Simulation summary

ScPdCu (I4mm) | DFT (r2SCAN) | interband imaginary permittivity ε″ at 3 eV 13 | interband imaginary permittivity ε″ at 5 eV 11
HfRhAl (Pnma) | DFT (r2SCAN) | interband imaginary permittivity ε″ at 0.5 eV 32 | interband imaginary permittivity ε″ at 0.75 eV 31 | interband imaginary permittivity ε″ at 1 eV 34 | interband imaginary permittivity ε″ at 1.25 eV 29 | interband imaginary permittivity ε″ at 1.5 eV 32 | interband imaginary permittivity ε″ at 2 eV 21
YNiZn (No. 189) | DFT (r2SCAN) | interband imaginary permittivity ε″ at 3 eV 12 | interband imaginary permittivity ε″ at 5 eV 5.6
HfCuGa5 (P4/mmm) | DFT (r2SCAN) | interband imaginary permittivity ε″ at 0.5 eV 82 | interband imaginary permittivity ε″ at 0.75 eV 63 | interband imaginary permittivity ε″ at 1 eV 57 | interband imaginary permittivity ε″ at 1.25 eV 38 | interband imaginary permittivity ε″ at 1.5 eV 31 | interband imaginary permittivity ε″ at 2 eV 27
Sr3Zn2Ga4 (No. 187) | DFT (r2SCAN) | interband imaginary permittivity ε″ at 3 eV 8.9 | interband imaginary permittivity ε″ at 5 eV 5.8
YbPd3B (No. 221) | DFT (r2SCAN) | interband imaginary permittivity ε″ at 3 eV 7.6 | interband imaginary permittivity ε″ at 5 eV 5.0
Zr5S2 (C2/c) | DFT (r2SCAN) | interband imaginary permittivity ε″ at 3 eV 14 | interband imaginary permittivity ε″ at 5 eV 7.0
Nb3Mo3Si2 (R32) | DFT (r2SCAN) | interband imaginary permittivity ε″ at 3 eV 25 | interband imaginary permittivity ε″ at 5 eV 13
CaGaAl (C2/m) | DFT (r2SCAN) | interband imaginary permittivity ε″ at 0.5 eV 40 | interband imaginary permittivity ε″ at 0.75 eV 23 | interband imaginary permittivity ε″ at 1 eV 25 | interband imaginary permittivity ε″ at 1.25 eV 24 | interband imaginary permittivity ε″ at 1.5 eV 26 | interband imaginary permittivity ε″ at 2 eV 29
Ca3Y3MgTe8 (No. 166) | r2SCAN+rVV10 | interband imaginary permittivity ε″ at 0.5 eV 0.14 | interband imaginary permittivity ε″ at 0.75 eV 0.04 | interband imaginary permittivity ε″ at 1 eV 0.42 | interband imaginary permittivity ε″ at 1.25 eV 0.78 | interband imaginary permittivity ε″ at 1.5 eV 0.19 | interband imaginary permittivity ε″ at 2 eV 0.42
LaMgGa (No. 62) | DFT (r2SCAN) | interband imaginary permittivity ε″ at 3 eV 10 | interband imaginary permittivity ε″ at 5 eV 6.7
NbW3 (No. 225) | DFT (r2SCAN) | interband imaginary permittivity ε″ at 0.5 eV 37 | interband imaginary permittivity ε″ at 0.75 eV 34 | interband imaginary permittivity ε″ at 1 eV 31 | interband imaginary permittivity ε″ at 1.25 eV 32 | interband imaginary permittivity ε″ at 1.5 eV 30 | interband imaginary permittivity ε″ at 2 eV 21
HfTiSn (No. 189) | DFT (r2SCAN) | interband imaginary permittivity ε″ at 0.5 eV 47 | interband imaginary permittivity ε″ at 0.75 eV 29 | interband imaginary permittivity ε″ at 1 eV 31 | interband imaginary permittivity ε″ at 1.25 eV 40 | interband imaginary permittivity ε″ at 1.5 eV 28 | interband imaginary permittivity ε″ at 2 eV 13
LaY2MgN (P4/mmm) | DFT (r2SCAN) | interband imaginary permittivity ε″ at 3 eV 8.7 | interband imaginary permittivity ε″ at 5 eV 4.2
MgRhTe (No. 216) | DFT (r2SCAN) | interband imaginary permittivity ε″ at 0.5 eV 26 | interband imaginary permittivity ε″ at 0.75 eV 6.7 | interband imaginary permittivity ε″ at 1 eV 3.9 | interband imaginary permittivity ε″ at 1.25 eV 2.7 | interband imaginary permittivity ε″ at 1.5 eV 2.0 | interband imaginary permittivity ε″ at 2 eV 5.2
Co2TiGa (P4/mmm) | DFT (r2SCAN) | interband imaginary permittivity ε″ at 3 eV 26 | interband imaginary permittivity ε″ at 5 eV 9.6
Sr2PtZn3 (No. 69) | DFT (r2SCAN) | interband imaginary permittivity ε″ at 3 eV 6.2 | interband imaginary permittivity ε″ at 5 eV 3.5
SrCaZn3 (No. 63) | DFT (r2SCAN) | interband imaginary permittivity ε″ at 0.5 eV 78 | interband imaginary permittivity ε″ at 0.75 eV 34 | interband imaginary permittivity ε″ at 1 eV 22 | interband imaginary permittivity ε″ at 1.25 eV 21 | interband imaginary permittivity ε″ at 1.5 eV 16 | interband imaginary permittivity ε″ at 2 eV 7.9
Sc2AuSi2 (No. 127) | DFT (r2SCAN) | interband imaginary permittivity ε″ at 3 eV 15 | interband imaginary permittivity ε″ at 5 eV 11
Ca2Ir2Sb (No. 15) | DFT (r2SCAN) | interband imaginary permittivity ε″ at 3 eV 12 | interband imaginary permittivity ε″ at 5 eV 6.5
BaCaSb4 (Pm) | r2SCAN+rVV10 | interband imaginary permittivity ε″ at 0.5 eV 15 | interband imaginary permittivity ε″ at 0.75 eV 11 | interband imaginary permittivity ε″ at 1 eV 12 | interband imaginary permittivity ε″ at 1.25 eV 18 | interband imaginary permittivity ε″ at 1.5 eV 20 | interband imaginary permittivity ε″ at 2 eV 16
TiTa5Nb4 (No. 12) | DFT (r2SCAN) | interband imaginary permittivity ε″ at 0.5 eV 105 | interband imaginary permittivity ε″ at 0.75 eV 30 | interband imaginary permittivity ε″ at 1 eV 17 | interband imaginary permittivity ε″ at 1.25 eV 14 | interband imaginary permittivity ε″ at 1.5 eV 11 | interband imaginary permittivity ε″ at 2 eV 9.5
Ca2In4Bi3 (No. 12) | r2SCAN+rVV10 | interband imaginary permittivity ε″ at 0.5 eV 119 | interband imaginary permittivity ε″ at 0.75 eV 77 | interband imaginary permittivity ε″ at 1 eV 59 | interband imaginary permittivity ε″ at 1.25 eV 45 | interband imaginary permittivity ε″ at 1.5 eV 36 | interband imaginary permittivity ε″ at 2 eV 26
Sc2SnC (No. 166) | DFT (r2SCAN) | interband imaginary permittivity ε″ at 0.5 eV 0.17 | interband imaginary permittivity ε″ at 0.75 eV 3.3 | interband imaginary permittivity ε″ at 1 eV 8.9 | interband imaginary permittivity ε″ at 1.25 eV 22 | interband imaginary permittivity ε″ at 1.5 eV 20 | interband imaginary permittivity ε″ at 2 eV 16